According to r2SCAN meta-GGA, a (116)-oriented surface of Pt2BaAs2 (space group No. 139) has a surface energy σ of 0.72 J m-2.
According to DFT (PBEsol), the (001) surface of Zr6Co2C5N (space group Pmmm) has a surface energy σ of 1.96 J m-2.
According to DFT-LDA, a (121)-oriented surface of PtNi2Si6 (space group No. 71) (without spin polarization) has a surface energy σ of 1.28 J m-2.
According to r2SCAN meta-GGA, a (100)-oriented surface of double perovskite TaAlCa2O6 has a surface energy σ of 1.57 J m-2.
According to HSE12s, a (001)-oriented surface of Al5Ru6P (space group No. 71) (12.5 Å thick layer) (remark: doubtful: it includes the strain energy of another functional's geometry) has a surface energy σ of 2.65 J m-2.
According to HSE06 hybrid DFT, the (100) surface of YMoN3 (space group Ama2) (7.4 Å film) has a surface energy σ of 1.23 J m-2.
At the r2SCAN meta-GGA level, a (001)-oriented surface of Mo2W3Nb (space group No. 74) (9.0 Å thick layer) shows a surface energy σ of 3.17 J m-2.
According to DFT (PBEsol), the (11-21) surface of TiCrGe (space group P-62m) has a surface energy σ of 2.13 J m-2.